Computed values

Calculations on Lu$_{2}$Si$_{2}$O$_{7}$(100) surface (P4$_{3}$2$_{1}$2, no. 96) (terminated by O (out of LuSiO$_{2}$) over a half layer of O, a half layer of O and LuSiO) with r2SCAN meta-GGA yield an occupied surface-state energy relative to the VBM of 2.65 eV, an unoccupied surface-state depth (E$_{c}$ − E$_{ss}$) of 0.96 eV and an isotropic part of the surface stress tensor (positive for tension) of 1.6 N/m.

Calculations on the (001) surface of SrYCuSe2S (Cmcm) (ending in half a plane of SrCuS over Se) with r2SCAN meta-GGA yield an occupied surface-state energy relative to the VBM of 0.28 eV and an isotropic part of the surface stress tensor (positive for tension) of 0.0 N/m.

With r2SCAN+U, we obtain for the (11-1) surface of Cs2NaCoF6 (C2/m) (ending in Cs over F) an occupied surface-state energy relative to the VBM of 0.10 eV and an isotropic part of the surface stress tensor (positive for tension) of 0.0 N/m.

With r2SCAN meta-GGA, we obtain for SrZrSi$_{2}$O$_{7}$(010) surface (P2$_{1}$/c, no. 14) (terminated by SrZr over O) an occupied surface-state energy relative to the VBM of 0.61 eV, an unoccupied surface-state depth (E$_{c}$ − E$_{ss}$) of 1.81 eV and an isotropic part of the surface stress tensor (positive for tension) of 0.5 N/m.

With r2SCAN meta-GGA, we obtain for monoclinic La$_{2}$SiO$_{5}$(10$\bar{2}$) surface (terminated by O over O and O) an occupied surface-state energy relative to the VBM of 0.15 eV and an isotropic part of the surface stress tensor (positive for tension) of 1.3 N/m.

With r2SCAN meta-GGA, we obtain for MgTiF$_{6}$(11$\bar{2}$0) surface (R$\bar{3}$, no. 148) (terminated by a half layer of F over a half layer of F and F) an occupied surface-state energy relative to the VBM of 1.06 eV, an unoccupied surface-state depth (E$_{c}$ − E$_{ss}$) of 0.28 eV and an isotropic part of the surface stress tensor (positive for tension) of 0.2 N/m.